r2SCAN meta-GGA run on Ac₄PdTl₁₂ in Im3̄m, #229 finished: total magnetic moment per formula unit = 0.00 μB
r2SCAN meta-GGA run on Sr₄Ag₃As₄ in P6₃/mmc, #194 finished: net magnetic moment = 0.00 μB per formula unit
r2SCAN+U run on Na₂NiTcO₄ in P2/c, #13 finished: magnetic moment = 0.00 μB per formula unit
GGA-PBEsol run on Pd₃TiS₄ in Pm3̄n, #223 finished: magnetic moment per formula unit = 0.00 μB
DFT-LDA run on Ti2Co7 in Fmmm finished: magnetic moment = 7.06 μB/formula unit
r2SCAN meta-GGA run on MnNi₃Ga in Immm, #71 finished: total magnetic moment = 4.78 μB/formula unit
r2SCAN meta-GGA run on Gd3Ni8Sn4 in P63mc finished: total magnetic moment per formula unit = 23.61 μB
TASK run on Ba₂LaRuO₆ in R3̄, #148 (remark: other calculations of this phase find no net moment) finished: net magnetic moment = 3.00 μB per formula unit
r2SCAN meta-GGA run on Ag₂CoNiAl₄ in P4mm, #99 (remark: another spin order may be lower) finished: magnetic moment = 0.68 μB/formula unit
HSE06 hybrid DFT run on In₂V₂O₇ in Fd3̄m, #227 finished: magnetic moment per formula unit = 2.00 μB
r2SCAN+U run on Li₂MnSiO₄(CO₃) in P2₁/m, #11 finished: net magnetic moment = 0.00 μB per formula unit
HSE12s run on Nb₄Co₃Ir₅ in P2/m, #10 (remark: another spin order may be lower) finished: total spin moment per formula unit = 5.3 μB
r2SCAN meta-GGA run on FeB-type YNi in Pnma, #62 finished: magnetic moment per formula unit = 0.00 μB
PW91 run on Heusler MnNi₂Sb in Fm3̄m, #225 finished: net moment per formula unit = 4.09 μB
GGA-PBEsol run on Ba₂SrRe₂O₈ in R3̄m, #166 (remark: not the ground state) finished: total magnetic moment = 4.00 μB/formula unit
GGA-PBEsol run on CoAgAl in F-43m (remark: not the ground state) finished: total spin moment per formula unit = 1.14 μB
r2SCAN+rVV10 run on Cs4Te3SeS2 in Pm finished: net magnetic moment = 0.00 μB per formula unit
r2SCAN meta-GGA run on ZrMnIr in Imma, #74 finished: magnetic moment = 0.00 μB per formula unit
DFT-LDA run on MgMnGe in P4/nmm, #129 (remark: other calculations of this phase find no net moment) finished: magnetic moment per formula unit = 2.87 μB
r2SCAN+rVV10 run on Cs₃ZrTeI₅ in Cmmm, #65 finished: total magnetic moment = 0.00 μB per formula unit
GGA-PBEsol run on BaSn5 in P6/mmm finished: magnetic moment per formula unit = 0.00 μB
r2SCAN meta-GGA run on Mo₂N in I4₁/amd, #141 finished: total magnetic moment = 0.00 μB/formula unit
r2SCAN-L run on Ta2Re2S7Se in P3m1 (remark: another spin order may be lower) finished: total spin moment = 1.58 μB/formula unit
DFT-LDA run on CaDy₃Ni₆P₆O₂ in P4mm, #99 (remark: 4f moments left out) finished: net moment = 0.00 μB/formula unit